Q: What does r²SCAN with HSE06 band edges give for the point defect N_O in 3R-RhCuO2 (at the defect's most favorable μ limit)?
A: The formation energy with Fermi level at valence band top (charge -1) is 3.04 eV.

Task: estimate the r²SCAN with HSE06 band edges result for Ge on Si's site in Ca2Mg2GeSi in P4mm (in the growth that favours it most).
Answer: formation energy with Fermi level at valence band top (charge 0) 0.09 eV

Task: estimate the r²SCAN+rVV10 with HSE06 band edges result for the point defect H_i in tetraindium triselenide (In4Se3) in Pnnm, orthorhombic (at the defect's most favorable μ limit).
Answer: formation energy with Fermi level at valence band top (charge +1) 0.75 eV, formation energy with Fermi level at valence band top (charge 0) 1.34 eV and formation energy with Fermi level at valence band top (charge -1) 2.23 eV

Task: estimate the r²SCAN+rVV10 with HSE06 band edges result for the point defect O_Se in diindium triselenide (In2Se3) in Imm2, orthorhombic (defect at 4d (0, 0.35, 0.21), synthesis conditions under which it forms most readily).
Answer: formation energy with Fermi level at valence band top (charge +1) 0.86 eV, formation energy with Fermi level at valence band top (charge 0) 1.05 eV and formation energy with Fermi level at valence band top (charge -1) 2.80 eV

Q: What does r²SCAN with HSE06 band edges give for N on Zn's site in orthorhombic ZnGeN2 in Pna21 (in equilibrium with the phases into which the crystal would decompose)?
A: The formation energy with Fermi level at valence band top (charge +3) is 5.04 eV, the formation energy with Fermi level at valence band top (charge +2) is 5.32 eV, the formation energy with Fermi level at valence band top (charge +1) is 6.12 eV, the formation energy with Fermi level at valence band top (charge 0) is 7.79 eV, the formation energy with Fermi level at valence band top (charge -2) is 12.57 eV and the formation energy with Fermi level at valence band top (charge -3) is 16.63 eV.

Task: estimate the r²SCAN+rVV10 with HSE06 band edges result for the point defect O_Br in IrTe6Br3 in R-3c, rhombohedral (in equilibrium with the host's decomposition products) (remark: further charges may be stable).
Answer: formation energy with Fermi level at valence band top (charge 0) 1.46 eV and formation energy with Fermi level at valence band top (charge -1) 2.02 eV

Q: What does r²SCAN+rVV10 with HSE06 band edges give for Ti on Nb's site in AgCu2NbSe4 in P-42m (in the growth that favours it most)?
A: The formation energy with Fermi level at valence band top (charge 0) is 0.92 eV and the formation energy with Fermi level at valence band top (charge -1) is 1.15 eV.

Task: estimate the r²SCAN with HSE06 band edges result for the point defect O_i in AlGa7O12 in P-1, triclinic (at the defect's most favorable μ limit) (remark: further charges may be stable).
Answer: formation energy with Fermi level at valence band top (charge +2) 1.58 eV, formation energy with Fermi level at valence band top (charge +1) 2.25 eV, formation energy with Fermi level at valence band top (charge 0) 3.41 eV, formation energy with Fermi level at valence band top (charge -1) 6.71 eV and formation energy with Fermi level at valence band top (charge -2) 9.81 eV

Q: What does r²SCAN with HSE06 band edges give for the point defect Ca_Sr in Ca3SrO4 in Pm-3m, cubic (at the defect's most favorable μ limit) (remark: Its formation energy is below zero at every Fermi level, so either the crystal takes up this defect in bulk, or a competing phase that would limit it isn't listed)?
A: The formation energy with Fermi level at valence band top (charge 0) is -0.40 eV.

Task: estimate the r²SCAN with HSE06 band edges result for the point defect Va_Mg in HgMgS2 in P3m1, trigonal (at the defect's most favorable μ limit) (remark: further charges may be stable).
Answer: formation energy with Fermi level at valence band top (charge +4) 0.89 eV, formation energy with Fermi level at valence band top (charge +3) 0.76 eV, formation energy with Fermi level at valence band top (charge +2) 0.53 eV, formation energy with Fermi level at valence band top (charge +1) 1.62 eV, formation energy with Fermi level at valence band top (charge 0) 2.14 eV and formation energy with Fermi level at valence band top (charge -1) 2.81 eV

Task: estimate the r²SCAN with HSE06 band edges result for interstitial Ta in Ta2O3(TeO3)2 in P21/c (in the growth that favours it most).
Answer: formation energy with Fermi level at valence band top (charge +5) -8.83 eV, formation energy with Fermi level at valence band top (charge 0) 6.02 eV and formation energy with Fermi level at valence band top (charge -1) 9.38 eV

Q: What does r²SCAN with HSE06 band edges give for the point defect Mn_Ge in In2GeS4 in Pnma, orthorhombic (at the defect's most favorable μ limit)?
A: The formation energy with Fermi level at valence band top (charge -1) is 2.31 eV.

Q: What does r²SCAN with HSE06 band edges give for Mg vacancy in ilmenite-type MgSnO3 in R-3 (in the growth that favours it most)?
A: The formation energy with Fermi level at valence band top (charge +2) is 3.42 eV, the formation energy with Fermi level at valence band top (charge -1) is 6.36 eV and the formation energy with Fermi level at valence band top (charge -2) is 8.50 eV.

Q: What does r²SCAN with HSE06 band edges give for the point defect Mo_Mg in beta-magnesium molybdate (Wyckoff 4i, x = 0.2, y = 0, z = 0.36, growth conditions giving the defect its lowest formation energy)?
A: The formation energy with Fermi level at valence band top (charge +3) is -5.58 eV, the formation energy with Fermi level at valence band top (charge +2) is -4.34 eV, the formation energy with Fermi level at valence band top (charge +1) is -2.12 eV, the formation energy with Fermi level at valence band top (charge 0) is 2.08 eV and the formation energy with Fermi level at valence band top (charge -1) is 6.85 eV.

Q: What does r²SCAN with HSE06 band edges give for vanadium on the calcium site in calcium metavanadate (CaV2O6) in C2/m, monoclinic (at the defect's most favorable μ limit)?
A: The formation energy with Fermi level at valence band top (charge +3) is -5.72 eV, the formation energy with Fermi level at valence band top (charge +2) is -4.51 eV, the formation energy with Fermi level at valence band top (charge +1) is -2.42 eV, the formation energy with Fermi level at valence band top (charge 0) is 0.74 eV and the formation energy with Fermi level at valence band top (charge -1) is 4.48 eV.

Q: What does r²SCAN with HSE06 band edges give for the point defect O_i in silver orthoborate (Ag3BO3) in R-3c, rhombohedral (in equilibrium with the host's decomposition products) (remark: further charges may be stable)?
A: The formation energy with Fermi level at valence band top (charge 0) is 1.58 eV, the formation energy with Fermi level at valence band top (charge -1) is 2.40 eV and the formation energy with Fermi level at valence band top (charge -2) is 3.68 eV.

Q: What does r²SCAN with HSE06 band edges give for the point defect Va_Y in YSr2SbO6 in P2_1/c, monoclinic (at the defect's most favorable μ limit)?
A: The formation energy with Fermi level at valence band top (charge +3) is 1.64 eV, the formation energy with Fermi level at valence band top (charge +2) is 2.76 eV, the formation energy with Fermi level at valence band top (charge +1) is 3.75 eV, the formation energy with Fermi level at valence band top (charge 0) is 5.07 eV, the formation energy with Fermi level at valence band top (charge -2) is 7.76 eV and the formation energy with Fermi level at valence band top (charge -3) is 9.56 eV.

Q: What does r²SCAN with HSE06 band edges give for the point defect Va_F in Pr4Na5Si4O16F in I-4, tetragonal (at the defect's most favorable μ limit)?
A: The formation energy with Fermi level at valence band top (charge +1) is -4.36 eV, the formation energy with Fermi level at valence band top (charge 0) is 0.54 eV and the formation energy with Fermi level at valence band top (charge -1) is 6.22 eV.

Q: What does r²SCAN with HSE06 band edges give for the point defect Ag_i in 3R-silver indium oxide (in equilibrium with the host's decomposition products)?
A: The formation energy with Fermi level at valence band top (charge 0) is 1.88 eV.

Task: estimate the r²SCAN+rVV10 with HSE06 band edges result for the point defect As_Se in beta-germanium diselenide in P2_1/c, monoclinic (4e site at (0.43, 0.17, 0.4), most favorable growth conditions for the defect).
Answer: formation energy with Fermi level at valence band top (charge +2) 0.73 eV, formation energy with Fermi level at valence band top (charge +1) 0.26 eV, formation energy with Fermi level at valence band top (charge 0) 1.06 eV and formation energy with Fermi level at valence band top (charge -1) 2.38 eV

Task: estimate the r²SCAN with HSE06 band edges result for the point defect Al_Zn in Zn2GeSiN4 in P2_1, monoclinic (lattice site 2a (0.41 0.5 0.88), host decomposition products as atomic reservoirs).
Answer: formation energy with Fermi level at valence band top (charge +1) -1.97 eV and formation energy with Fermi level at valence band top (charge 0) 2.15 eV

Task: estimate the r²SCAN with HSE06 band edges result for the point defect Al_N in Al11O15N in P1, triclinic (at the defect's most favorable μ limit).
Answer: formation energy with Fermi level at valence band top (charge +1) 2.13 eV, formation energy with Fermi level at valence band top (charge 0) 7.28 eV and formation energy with Fermi level at valence band top (charge -1) 13.07 eV

Q: What does r²SCAN with HSE06 band edges give for the point defect Bi_i in tetragonal zircon BVO in I4_1/amd, tetragonal (at the defect's most favorable μ limit) (remark: further charges may be stable)?
A: The formation energy with Fermi level at valence band top (charge +3) is -4.82 eV, the formation energy with Fermi level at valence band top (charge +2) is -1.72 eV and the formation energy with Fermi level at valence band top (charge +1) is 1.81 eV.